According to r2SCAN+rVV10 with HSE06 band edges, fcc Cu(100)/orthorhombic CaTiO$_3$(010) (remark: this method failed a lab check: a barrier's change between two metals on one substrate) has an electron Schottky barrier of 0.374 eV and a hole Schottky barrier of 3.55 eV.
At the r2SCAN+rVV10 with HSE06 band edges level, tetragonal FePd(100)/t-HfO$_2$(100) (remark: this method failed a lab check: a barrier's change between two metals on one substrate) shows an electron Schottky barrier of 1.72 eV and a hole Schottky barrier of 4.59 eV.
At the r2SCAN+rVV10 with HSE06 band edges level, an In(101) contact to ML WSSe (S side down) (remark: this method failed a lab check: a barrier's change between two contacts, against spectra) shows an electron Schottky barrier of 0.184 eV and a hole Schottky barrier of 1.75 eV.
According to r²SCAN, Sn substituting for Ge at the NiGe(001)/Ge(001) interface (1.03×10¹⁴ per cm²) (remark: the Fermi level reaches a band edge; an idealized interface; this method failed its lab check) has a Schottky barrier height for electrons of 0.38 eV and a φ$_B$,p of -0.03 eV.
According to r2SCAN with hybrid band edges, amorphous Zr0.7La0.3O1.13N0.48 on monolayer MoS2 (remark: a learned potential made the glass; this method failed its lab check) has a conduction-band offset ΔE$_c$ (barrier for electrons) of 2.581 eV and a valence-band offset ΔE$_v$ (barrier for holes) of -0.789 eV.
According to r2SCAN+rVV10 with HSE06 band edges, P63/mmc NbSe2(0001) on P-3m1 CaZn2P2(0001) (remark: this method failed a lab check: a barrier's change between two metals on one substrate) has an electron Schottky barrier of 1.47 eV and a hole Schottky barrier of 0.0227 eV.
At the r2SCAN+rVV10 with HSE06 band edges level, bct In(110)/4H SiC(10$\bar{1}$0), lattice match 2 (remark: this method failed a lab check: a barrier's change between two metals on one substrate) shows an electron Schottky barrier of 1.79 eV and a hole Schottky barrier of 1.35 eV.
At the r2SCAN with HSE06 band edges level, Dy in contact with GaP(110) (remark: this method failed a lab check: a barrier's change between two contacts on one III–V crystal; this method failed a lab check: a barrier's change between two nitrides or other such compounds on Si or Ge; 4f levels left out) shows an electron Schottky barrier of 1.29 eV and a hole Schottky barrier of 0.948 eV.
According to r2SCAN with hybrid band edges, an amorphous B$_{0.6}$Sc$_{0.4}$O$_{1.5}$ gate dielectric on ML WSe$_2$ (remark: a learned potential made the glass; this method failed its lab check) has a conduction-band offset ΔE$_c$ (barrier for electrons) of 2.166 eV and a valence-band offset ΔE$_v$ (barrier for holes) of 3.831 eV.
At the r2SCAN+rVV10 with HSE06 band edges level, tetragonal MoO$_2$(100)/orthorhombic Sr$_2$Ta$_2$O$_7$(010) (remark: this method failed a lab check: a barrier's change between two metals on one substrate) shows an electron Schottky barrier of 3.46 eV and a hole Schottky barrier of 0.893 eV.
According to r2SCAN+rVV10 with HSE06 band edges, hexagonal VP(10$\bar{1}$0)/thortveitite-type In$_2$Si$_2$O$_7$(110) (remark: this method failed a lab check: a barrier's change between two metals on one substrate) has an electron Schottky barrier of 0.658 eV and a hole Schottky barrier of 4.12 eV.
According to r2SCAN+rVV10 with HSE06 band edges, orthorhombic CuSe$_2$(101)/tetragonal PrSF(001) (remark: this method failed a lab check: a barrier's change between two metals on one substrate; 4f levels left out) has an electron Schottky barrier of 0.65 eV and a hole Schottky barrier of 1.42 eV.